Simulation summary

K2VSbSe2S3 (P2_1) by r2SCAN+rVV10 => magnetic moment per formula unit 0.00 μB
Tl2MnGeCl6 (R-3) by r2SCAN (remark: not the ground state) => magnetic moment per formula unit 5.0 μB
Hf3BN2 (Immm) by r2SCAN => magnetic moment per formula unit 0.00 μB
ThTi2N4 (I-42d) by r2SCAN => magnetic moment per formula unit 0.00 μB
Mn3TiO6 (P1) by r2SCAN+U => magnetic moment per formula unit 13.0 μB
LaSc2FeO6 (R3) by r2SCAN (remark: another spin order may be lower) => magnetic moment per formula unit 5.0 μB
NaCo4Al2As2 (P4/mmm) by r2SCAN (remark: the magnetic order is undecided) => magnetic moment per formula unit 0.00 μB
KSH (P2_1/m) by r2SCAN+rVV10 => magnetic moment per formula unit 0.00 μB
Sc4Te4Se (C2/m) by r2SCAN+rVV10 => magnetic moment per formula unit 0.00 μB
gamma-Li3PS4 by r2SCAN => magnetic moment per formula unit 0.00 μB
Li4Ti5V3O16 (Cm) by r2SCAN+U => magnetic moment per formula unit 0.00 μB
K3AlSb2O6 (P-3m1) by r2SCAN => magnetic moment per formula unit 0.00 μB
LaCrO3 (Pm-3m) by HSE06 (remark: not the ground state) => magnetic moment per formula unit 3.0 μB
CdV2O4(OH)2 (Pnma) by r2SCAN => magnetic moment per formula unit 2.00 μB
Li3Cd2In3 (Immm) by r2SCAN+rVV10 => magnetic moment per formula unit 0.00 μB
ZnMnO3 (I4/mcm) by SCAN => magnetic moment per formula unit 0.00 μB